Compound; Space group; Case; Method; Remark; Result; experiment
ScZrPd₂Zn₂; P-3m1, trigonal; -; r2SCAN meta-GGA; -; "modulus of the zirconium nuclear quadrupole coupling e²Qq/h 15.0 MHz; highest nuclear quadrupole resonance frequency of zirconium 4.50 MHz; EFG tensor eigenvalue Vzz for Pd 12.3 ×10²¹ V/m²; asymmetry parameter η of the Pd EFG tensor 0.00; modulus of the palladium nuclear quadrupole coupling e²Qq/h 196 MHz; highest nuclear quadrupole resonance frequency of palladium 58.9 MHz"; -
CaRhIr₂Al₄; R-3m, rhombohedral; -; r2SCAN meta-GGA; metallic, and in good metals electrons carry most of the heat; "B/G 1.51; longitudinal wave speed cL 5.00 km s⁻¹; vt 2.96 km s⁻¹; Debye velocity 3.28 km s⁻¹; Debye temperature (ΘD) 382 K; minimum lattice thermal conductivity 0.93 W m⁻¹ K⁻¹"; -
PtSe₂Cl₂; C2/m, monoclinic; -; r2SCAN+rVV10; -; "distance to the convex hull 0.0 meV atom⁻¹; cohesive energy per atom 3.40 eV/atom; mass per unit volume 6.20 g/cm^3; formation energy per atom including spin-orbit coupling -0.572 eV/atom"; -
Au2HfTe3; C2/m; -; r2SCAN+SOC; The undoped crystal's own electrons and holes change the coefficient by 10 μV/K or more up to 10¹⁹ per cm³ at 600 K and up to 10²⁰ at 900 K, and the second set's often at heavier doping and lower temperature too. Those values, of which some even have their sign reversed, hang on the gap, and on giving electrons and holes the same relaxation time. r2SCAN usually makes a gap too narrow. HSE06 gives these bands a gap of 0.71 eV; "undoped electrical conductivity over relaxation time at 300 K 0.0012 ×10¹⁸ per Ω m s; undoped electrical conductivity over relaxation time at 600 K 0.20 ×10¹⁸ per Ω m s; undoped electrical conductivity over relaxation time at 900 K 1.4 ×10¹⁸ per Ω m s"; -
MoNi₄/β-Ga₂O₃(100) interface; -; -; r2SCAN with HSE06 band edges; this method failed its lab check; "electron Schottky barrier 0.39 eV; hole Schottky barrier 3.79 eV"; -
palladium(II) fluoride (PdF₂); P2₁/c, monoclinic; -; HSE06 hybrid DFT; -; theoretical band gap Eg 2.89 eV; -
chalcopyrite magnesium silicon arsenide; -; -3% (110) biaxial strain; PET-OMat-S+D3(BJ) (machine-learned potential); -; "strain energy Es 10.06 meV atom⁻¹; mean in-plane stress (negative in compression) -2.332 GPa"; -
PbSnSe₂; P4/mmm, tetragonal; -; r2SCAN+rVV10; -; "Fermi-level DOS projected onto Pb 6s orbitals (per eV per Pb atom) 0.00; Fermi-level DOS projected onto Pb 6p orbitals (per eV per Pb atom) 0.007; Fermi-level DOS projected onto Sn 5s orbitals (per eV per Sn atom) 0.003; Fermi-level DOS projected onto Sn 5p orbitals (per eV per Sn atom) 0.017; Fermi-level DOS projected onto Se 4p orbitals (per eV per Se atom) 0.003"; -
zinc-blende ZnS; -; -2% (110) biaxial strain; HSE06 hybrid DFT; -; theoretical band gap Eg 3.40 eV; unstrained ZnS (zincblende, F-43m): band gap = 3.66 eV (300 K)
CoCu₃In₄; P4/mmm, tetragonal; -; r2SCAN meta-GGA; -; "mass per unit volume 8.968 g/cm^3; mean NN distance 2.771 Å; unit cell dimension a 3.298 Å; cell length c 12.07 Å; average In-site bond length (14 nearest neighbors) 2.960 Å"; -
GaCl₄; C2/m, monoclinic; -; r2SCAN+rVV10; -; "me* at 2° from a 9.6 m_0; me* at 2° from the ab-plane normal 23 m_0; electron effective mass along [010] 44 m_0"; -
BaMgZnGa; R3m, rhombohedral; -; r2SCAN meta-GGA; -; "modulus of the magnesium nuclear quadrupole coupling e²Qq/h 9.14 MHz; highest nuclear quadrupole resonance frequency of magnesium 2.74 MHz; EFG tensor eigenvalue Vzz for Zn 3.11 ×10²¹ V/m²; asymmetry parameter η of the Zn EFG tensor 0.00; modulus of the zinc nuclear quadrupole coupling e²Qq/h 9.17 MHz; highest nuclear quadrupole resonance frequency of zinc 2.75 MHz"; -
AgCd₂GaS₄; I-42m, tetragonal; Sr(Ag), growth conditions giving the lowest defect formation energy; r2SCAN with HSE06 band edges; -; formation energy ΔEf with the Fermi level at the center of the bandgap 1.06 eV; -
CrV₂Cl₆; P-1, triclinic; -; r2SCAN+U+rVV10 shifted to the HSE06 gap; -; "direct optical absorption onset E_onset at 1 μm⁻¹ 3.23 eV; theoretical offset of the absorption onset above the band gap 0.06 eV; direct optical absorption onset E_onset at 10 μm⁻¹ 5.87 eV; direct absorption coefficient at 589 nm 0.00 per μm; theoretical maximum power conversion efficiency of a 0.5 μm thick solar cell from direct absorption 1.9 %"; -
Sc₂Ta; C2/m, monoclinic; -; r2SCAN meta-GGA; -; "scandium 3d occupation number per atom 1.8; mean energy of the filled scandium 3d states measured from the Fermi level -1.16 eV; tantalum 5d occupation number per atom 4.2; mean energy of the filled tantalum 5d states measured from the Fermi level -1.47 eV"; -
Li₂CuSn; F-43m, cubic; -; r2SCAN meta-GGA; -; net spin moment 0.00 Bohr magnetons per atom; -
Mg3TeO6; R-3; Cl on O's site, site 18f at 0.03 0.2 0.4, in the growth that favours it most; r2SCAN with HSE06 band edges; -; formation energy ΔEf with the Fermi level at the center of the bandgap 2.09 eV; -
zinc-blende indium nitride; -; +1.6% (001) biaxial strain, out-of-plane dimension fixed; vdW-DF2; -; "strain energy Es 5.466 meV atom⁻¹; mean in-plane stress (negative in compression) 3.252 GPa"; -
La₇VO₇Se₅; Cmcm, orthorhombic; -; r2SCAN meta-GGA; -; "G-modulus 35.4 GPa; tensile modulus 92.0 GPa; Poisson's ratio 0.30; mass per unit volume 6.08 g/cm^3; bulk modulus of elasticity 75.8 GPa; universal anisotropy index (5G_V/GR + KV/KR − 6) 0.62"; -
Zr₂FeZn₃; R-3m, rhombohedral; -; r2SCAN meta-GGA; -; "plasma frequency 3.55 eV; Fermi velocity vF (rms) 3.42 ×10⁵ m/s; resistivity–mean free path product (ρλ) 15.5 ×10⁻¹⁶ Ω m²; minimum plasma frequency 3.30 eV; largest intraband plasma frequency 3.67 eV; ρλ product along the best axis 14.5 ×10⁻¹⁶ Ω m²"; -
Rb2NpSnSe4; P2/m; 119Sn Mössbauer spectrum; r2SCAN+rVV10; -; "Sn isomer shift relative to CaSnO₃ or SnO₂ 3.76 mm/s; Sn quadrupole splitting -0.16 mm/s; EFG tensor eigenvalue Vzz for Sn 1.98 ×10²¹ V/m²; asymmetry parameter η of the Sn EFG tensor 0.02"; -
ScCo3Al2; P-3m1; -; r2SCAN meta-GGA; -; "tensile strain at maximum stress 20 %; ideal tensile strength in the [001] direction 19.3 GPa"; -
glassy Si₁₇Te₅₆Se₂₇; -; -; r2SCAN+rVV10; a learned potential made the glass; "mass density ρm 4.685 g/cm^3; tensile modulus 16.374 GPa; average number of nearest neighbors per atom 2.423; average bond length 2.548 Å; per-atom formation energy -0.083 eV/atom"; -
CsMnP; P4/nmm, tetragonal; temp. 300 K; r2SCAN+rVV10; -; "cubic anharmonic force as a percentage of the harmonic force at classical thermal displacements 21; percent 4-phonon contribution to τ⁻¹ of heat-carrying phonons 11; percentage of κ_lat carried by phonon coherences 1"; -